DFT results

| Compound | Symmetry | Method | Remark | Result |
|---|---|---|---|---|
| C4 Nb1 Ru5 | P4/mmm, No. 123 | PET-OMat-S (machine-learned potential) | - | unit cell volume (Z = 1) 110.0 Å³ |
| Ag1 Cs1 H3 | I4/mmm, No. 139 | BEEF-vdW | - | unit cell volume (Z = 4) 419.9 Å³; volume per atom 21.00 Å³ |
| SrSO4 | I41/amd | DFT (LDA) | - | volume of the conventional unit cell (Z = 4) 319.5 Å³; volume per atom 13.31 Å³ |
| O12 Re1 U3 | Im-3m, No. 229 | DFT-PBEsol | - | volume of the unit cell (32 atoms) 531.9 Å³ |
| Mo1 Sn1 V2 | Ama2, No. 40 | DFT-r2SCAN | - | cell volume 248.4 Å³; number of formula units Z 4; volume per atom 15.52 Å³ |
| Co2 Hf1 O6 Zn1 | C2, No. 5 | r2SCAN+U | - | cell volume V 1702 Å³; number of atoms in the cell 160; volume per atom 10.64 Å³ |
| P3 Ti2 V3 | P63/mcm, No. 193 | DFT-r2SCAN | - | unit cell volume (16 atoms) 213.9 Å³ |
| In2 Mg1 Se4 | I-4, No. 82 | r2SCAN+D3(BJ) | - | cell volume (Z = 2) 393.5 Å³ |
| Hf3ZrO8 | P-42m | DFT-PBE | - | cell volume V (12 atoms) 135.6 Å³; volume per atom 11.30 Å³ |
| Rh2 Sn1 Y1 | I4/mmm, No. 139 | HISS | - | unit cell volume (Z = 2) 141.5 Å³; volume per atom 17.69 Å³ |
| S | Pm-3m, No. 221 | MACE-MPA-0 (machine-learned potential) | - | cell volume V 17.30 Å³; number of atoms in the cell 1 |
| As3 Zn4 | R-3m, No. 166 | PET-OMat-S (machine-learned potential) | doubtful: it relaxed to a cell whose proportions differ from the given one's by over 8% | unit cell volume (hexagonal axes) 391.2 Å³; number of formula units Z 3 |